{"compound": "cubic Ir4LaBa", "space_group": "F-43m, #216", "method": "PBE", "ΔHf [eV atom⁻¹]": -0.38}